Ra2UO3N (Immm); r2SCAN meta-GGA (remark: One compound that might be among its lowest competing phases, Ra17U11O42 (structure by analogy, space group P-1, with 70 atoms in its primitive cell), went uncalculated, so the energy above the hull may be too low); energy above hull: 0.0 meV/atom
CsNa2AuO2 (Pnnm); r2SCAN meta-GGA; energy above hull: 0.0 meV/atom; cohesive energy: 3.17 eV/atom; density: 5.67 g/cm³; formation energy with spin-orbit coupling: -1.181 eV/atom
ThPu2O6 (P-3m1); r2SCAN meta-GGA; energy above hull: 14 meV/atom; cohesive energy: 7.04 eV/atom; density: 11.02 g/cm³; formation energy with spin-orbit coupling: -3.756 eV/atom
ZnWO4 (C2/c); r²SCAN+rVV10; energy above hull: 67 meV/atom; cohesive energy: 5.70 eV/atom; density: 7.36 g/cm³; formation energy with spin-orbit coupling: -2.108 eV/atom [lab value: ZnWO4 (P2/c): density = 7.87 g/cm³; ZnWO4 (monoclinic, P2/c): formation enthalpy = -1230.9 kJ/mol, or -2.1262 eV/atom (298 K)]
RbAgPo (P63/mmc); r²SCAN+rVV10; energy above hull: 2 meV/atom; cohesive energy: 2.75 eV/atom; density: 6.25 g/cm³; formation energy with spin-orbit coupling: -0.537 eV/atom
CrTiWO6 (P42nm); r²SCAN+U; energy above hull: 6 meV/atom; density: 6.62 g/cm³
K2Mg2Ge2O7 (P-31m); r2SCAN meta-GGA; energy above hull: 0.0 meV/atom; cohesive energy: 4.80 eV/atom; density: 4.02 g/cm³
Ca2NbMoO6 (P21/c); r²SCAN+U; energy above hull: 0.0 meV/atom; density: 4.95 g/cm³
AlAs (P42/mnm); r2SCAN meta-GGA; energy above hull: 73 meV/atom; cohesive energy: 3.78 eV/atom; density: 3.53 g/cm³ [lab value: AlAs (F-43m): cohesive energy = 3.78 eV per atom (bulk 3D crystal), density = 3.79 g/cm³ (298 K)]
C6H14N2 (P21/c); r²SCAN+rVV10; energy above hull: 122 meV/atom; cohesive energy: 4.15 eV/atom; density: 1.15 g/cm³
LaSe2 (Pma2); r²SCAN+rVV10; energy above hull: 7 meV/atom; cohesive energy: 5.25 eV/atom; density: 6.35 g/cm³
Ba3Sc2O6 (I4/mmm); r2SCAN meta-GGA; energy above hull: 0.0 meV/atom; cohesive energy: 6.16 eV/atom; density: 5.38 g/cm³